Simulation summary

When Cu3Au-type Cu$_{3}$Pd is calculated with GGA-PBEsol, the density is 10.08 g/cm³, the mean distance to the nearest neighbour is 2.586 Å, the lattice constant a is 3.657 Å and the mean distance from the Pd site to its 12 nearest neighbours is 2.586 Å. When Cu3Pd (Pm-3m) is measured, a = 3.65 Å (L1_2).
When YCsTe$_{2}$ (No. 156) is calculated with r2SCAN+rVV10, the density is 5.09 g/cm³, the energy above competing phases is 7 meV/atom and the cohesive energy is 4.20 eV/atom.
When PdAu2Ga6 (I4/mmm) is calculated with r2SCAN meta-GGA, the density is 9.21 g/cm³, the cohesive energy is 3.40 eV/atom and the states at Fermi level is 0.34 per eV per atom.
We ran r2SCAN meta-GGA on AlCuPt$_{2}$ (No. 123) and found that its density is 14.45 g/cm³, its energy above competing phases is 33 meV/atom, its cohesive energy is 5.44 eV/atom and its states at Fermi level is 0.21 per eV per atom.
When Mg$_{5}$SrLi$_{2}$P$_{2}$ (No. 129) is calculated with r2SCAN meta-GGA, the density is 2.24 g/cm³, the cohesive energy is 2.56 eV/atom and the states at Fermi level is 0.22 per eV per atom.
We ran r2SCAN+rVV10 on RbAuSnTe3 (P4cc) and found that its density is 6.09 g/cm³, its energy above competing phases is -4 meV/atom and its cohesive energy is 3.10 eV/atom.
We ran r2SCAN meta-GGA on Ir$_{4}$Fe$_{2}$Sc$_{2}$B (No. 123) and found that its density is 12.60 g/cm³, its energy above competing phases is 208 meV/atom, its cohesive energy is 6.32 eV/atom and its states at Fermi level is 0.44 per eV per atom.
When cubic SnCsBr$_{3}$ (No. 221) is calculated with r2SCAN meta-GGA, the density is 4.13 g/cm³, the energy above competing phases is -2 meV/atom and the cohesive energy is 2.94 eV/atom.
We ran r2SCAN meta-GGA on NaB2H7 (Pnn2) and found that its density is 0.97 g/cm³, its energy above competing phases is 52 meV/atom and its cohesive energy is 3.21 eV/atom.
When In$_{5}$CoLu (No. 123) is calculated with r2SCAN meta-GGA, the density is 8.92 g/cm³, the energy above competing phases is 2 meV/atom, the cohesive energy is 3.25 eV/atom and the states at Fermi level is 0.34 per eV per atom.
When LuCu3S3 (R-3) is calculated with r2SCAN meta-GGA, the density is 6.46 g/cm³, the energy above competing phases is 8 meV/atom and the cohesive energy is 4.53 eV/atom. When LuCu3S3 (trigonal, P-3) is measured, the density is 6.47 g/cm³ (X-ray).
We ran r2SCAN meta-GGA on CuLiSi (No. 164) and found that its density is 4.20 g/cm³, its energy above competing phases is 134 meV/atom, its cohesive energy is 3.47 eV/atom and its states at Fermi level is 0.23 per eV per atom.
When NbCsCl$_{6}$ (No. 186) is calculated with r2SCAN+rVV10, the density is 2.81 g/cm³, the energy above competing phases is 31 meV/atom and the cohesive energy is 3.75 eV/atom.
When ZnH2P2O5 (I41) is calculated with GGA-PBE, the density is 1.15 g/cm³, the energy above competing phases is 41 meV/atom and the cohesive energy is 4.34 eV/atom.
We ran r2SCAN meta-GGA on PbZr$_{2}$Li (No. 216) and found that its density is 7.27 g/cm³, its cohesive energy is 3.86 eV/atom and its states at Fermi level is 0.68 per eV per atom.
When BaPd2Sb2 (I4/mmm) is calculated with r2SCAN meta-GGA, the density is 7.89 g/cm³, the energy above competing phases is 8 meV/atom, the cohesive energy is 3.92 eV/atom and the states at Fermi level is 0.39 per eV per atom.
We ran GGA-PBE on MgPu$_{2}$B$_{2}$ (No. 164) and found that its density is 10.80 g/cm³, its energy above competing phases is 13 meV/atom, its cohesive energy is 4.39 eV/atom and its states at Fermi level is 1.62 per eV per atom.
We ran r2SCAN meta-GGA on MgK$_{2}$GeS$_{4}$ (No. 82) and found that its density is 2.39 g/cm³, its energy above competing phases is 30 meV/atom and its cohesive energy is 3.61 eV/atom.
When CrHf2CN2 (C2/m) is calculated with r2SCAN meta-GGA, the density is 11.26 g/cm³, the energy above competing phases is 80 meV/atom, the cohesive energy is 6.81 eV/atom and the states at Fermi level is 0.20 per eV per atom.
We ran r2SCAN meta-GGA on MnNiS$_{4}$ (No. 14) and found that its density is 3.97 g/cm³, its energy above competing phases is 52 meV/atom, its cohesive energy is 3.84 eV/atom and its states at Fermi level is 0.14 per eV per atom.
When Y2TiSiO7 (Pm) is calculated with r2SCAN meta-GGA, the density is 4.09 g/cm³ and the cohesive energy is 6.91 eV/atom.
When Ca2MgS3 (P-3m1) is calculated with r2SCAN+rVV10, the density is 2.65 g/cm³ and the cohesive energy is 4.78 eV/atom.
When TaKN$_{2}$ (No. 122) is calculated with r2SCAN meta-GGA, the density is 5.61 g/cm³, the energy above competing phases is 7 meV/atom and the cohesive energy is 5.71 eV/atom.
We ran GGA-PBE on C40 Al$_{2}$W and found that its density is 8.51 g/cm³, its energy above competing phases is 129 meV/atom, its cohesive energy is 5.11 eV/atom and its states at Fermi level is 0.79 per eV per atom.
When VMgSrN$_{3}$ (No. 9) is calculated with r2SCAN meta-GGA, the density is 3.96 g/cm³, the energy above competing phases is 36 meV/atom and the cohesive energy is 4.98 eV/atom.
We ran r2SCAN+rVV10 on Cu$_{2}$BaS$_{2}$ (No. 164) and found that its density is 5.52 g/cm³ and its cohesive energy is 4.38 eV/atom.
We ran r2SCAN meta-GGA on IrCo$_{3}$Ta (No. 65) and found that its density is 14.38 g/cm³, its cohesive energy is 6.06 eV/atom and its states at Fermi level is 0.57 per eV per atom.
When C$_{2}$H$_{6}$O$_{2}$Se (No. 15) is calculated with r2SCAN+D4, the density is 2.19 g/cm³ and the energy above competing phases is 385 meV/atom.
We ran GGA-PBEsol on Zn$_{5}$Ca (No. 191) and found that its density is 6.076 g/cm³, its mean distance to the nearest neighbour is 2.653 Å, its lattice constant a is 5.288 Å, its lattice constant c is 4.142 Å and its mean distance from the Ca site to its 18 nearest neighbours is 3.257 Å. Experimentally, it has a = 5.416, c = 4.191 Å (Zn5Ca type).
When beta-HfNI is calculated with r2SCAN+D4, the density is 8.46 g/cm³ and the energy above competing phases is 53 meV/atom.
We ran r2SCAN+rVV10 on vacancy-ordered double perovskite PtCs$_{2}$Br$_{6}$ and found that its density is 5.26 g/cm³, its energy above competing phases is -143 meV/atom and its cohesive energy is 3.08 eV/atom.
We ran r2SCAN+U+rVV10 on NiAcLaO$_{4}$ (No. 107) and found that its density is 8.33 g/cm³ and its energy above competing phases is 6 meV/atom.